DFT (r2SCAN) run on orthorhombic ZrGeTe4 in Cmc21, #36 finished: enthalpy of formation = -0.60 eV per atom
r2SCAN+rVV10 run on TlAgHgTe2 in Pmc21 finished: enthalpy of formation = -0.18 eV per atom
TPSS run on trigonal Al2Ta3Ti3C4 in P3m1, #156 finished: enthalpy of formation = -0.79 eV per atom
MACE-MPA-0 (a learned potential that was trained on PBE), at its own relaxed structure and not DFT's run on rhombohedral Al2Li3 in R-3m, #166 finished: enthalpy of formation = -0.18 eV per atom
vdW-DF3-opt1 run on orthorhombic Pd3Ba2As3 in Immm, #71 (remark: doubtful: it includes the strain energy of another functional's geometry) finished: enthalpy of formation = -0.86 eV per atom
r2SCAN+rVV10 run on monoclinic K2Zr(C2O4)3·2H2O in C2/c, #15 finished: enthalpy of formation = -1.61 eV per atom
DFT (r2SCAN) run on CaPbMo2O8 in I-4 finished: enthalpy of formation = -2.40 eV per atom
DFT-PBEsol run on monoclinic RuLa2Ca in C2/m, #12 finished: enthalpy of formation = -0.15 eV per atom
r2SCAN+rVV10 run on hexagonal WCa3Rb4O8 in P63/mmc, #194 finished: enthalpy of formation = -2.46 eV per atom
DFT (r2SCAN) run on orthorhombic Rh2RuV3 in Cmmm, #65 finished: enthalpy of formation = -0.33 eV per atom
DFT (r2SCAN) run on tetragonal Al2GeS in I-42d, #122 finished: enthalpy of formation = -0.51 eV per atom
SOGGA run on orthorhombic PbCu2Te3 in Imm2, #44 finished: enthalpy of formation = -0.01 eV per atom
r2SCAN+D4 run on 2H-WSe2 finished: enthalpy of formation = -0.62 eV per atom [lab value: formation enthalpy = -190.2 kJ/mol (298.15 K, third-law evaluation of vapour pressures at 1173-1423 K, uncertainty 10 kJ/mol, Knudsen effusion)]
DFT-PBEsol run on Nb2MoAlC2 in P63mc finished: enthalpy of formation = -0.50 eV per atom
r2SCAN+rVV10 run on trigonal AlNa4NH4 in P3m1, #156 finished: enthalpy of formation = -0.54 eV per atom
r2SCAN+SOC run on trigonal WNb6CN6 in P3m1, #156 finished: enthalpy of formation = -1.14 eV per atom
r2SCAN+rVV10 run on triclinic Ag4P3 in P-1, #2 finished: enthalpy of formation = 0.02 eV per atom
r2SCAN+rVV10 run on cubic AuLa4Te3 in Pm-3m, #221 finished: enthalpy of formation = -1.54 eV per atom
DFT (r2SCAN) run on rhombohedral Rh3AlLi4O8 in R-3m, #166 finished: enthalpy of formation = -1.81 eV per atom
MACE-MPA-0 (machine-learned potential) run on ScNbSn in P4/nmm finished: enthalpy of formation = -0.44 eV per atom
r2SCANh run on triclinic Sb32O47Te in P1, #1 finished: enthalpy of formation = -1.34 eV per atom
r2SCAN+rVV10 run on hexagonal ScBiSe3 in P63/mmc, #194 finished: enthalpy of formation = -1.06 eV per atom
r2SCAN+rVV10 run on monoclinic PaBiS4 in C2/m, #12 finished: enthalpy of formation = -1.19 eV per atom
r2SCAN+rVV10 run on tetragonal Tl2Cs3Br7 in I4/mmm, #139 finished: enthalpy of formation = -1.40 eV per atom
DFT (r2SCAN) run on orthorhombic NiFeGe in Cmcm, #63 finished: enthalpy of formation = -0.13 eV per atom
r2SCAN+rVV10 run on rhombohedral Ga4CdSb4Se in R3m, #160 finished: enthalpy of formation = -0.30 eV per atom
DFT (r2SCAN) run on cubic Re3Ba4NaO12 in Im-3m, #229 finished: enthalpy of formation = -2.40 eV per atom
DFT (r2SCAN) run on CsCN in Pmmn finished: enthalpy of formation = -0.41 eV per atom [lab value: CsCN (Pm-3m): formation enthalpy = -27 kcal/mol (298 K)]
DFT (r2SCAN) run on tetragonal Al2Ir2Ca in P4/mbm, #127 finished: enthalpy of formation = -0.82 eV per atom
DFT (r2SCAN) run on tetragonal GaRh2CaSi in I4mm, #107 finished: enthalpy of formation = -0.93 eV per atom
DFT (LDA) run on monoclinic Te4Sb3AsI4 in Cm, #8 finished: enthalpy of formation = -0.36 eV per atom
r2SCAN+D3(BJ)-ATM+SOC run on hexagonal TaZrSi in P-62m, #189 finished: enthalpy of formation = -0.72 eV per atom